Simulation summary

| Compound | Space group | Functional | Result |
|---|---|---|---|
| CaInSn | P21/c | r2SCAN meta-GGA | Ca 3d PDOS at EF (states/eV/Ca atom) 0.15; In 5s PDOS at EF (states/eV/In atom) 0.073; In 5p PDOS at EF (states/eV/In atom) 0.12; Sn 5s PDOS at EF (states/eV/Sn atom) 0.024; Sn 5p PDOS at EF (states/eV/Sn atom) 0.14 |
| Er5Rh4Ge10 | P4/mbm | r2SCAN meta-GGA | Er 5d PDOS at EF (states/eV/Er atom) 0.40; Rh 4d PDOS at EF (states/eV/Rh atom) 0.37; Ge 4s PDOS at EF (states/eV/Ge atom) 0.031; Ge 4p PDOS at EF (states/eV/Ge atom) 0.23 |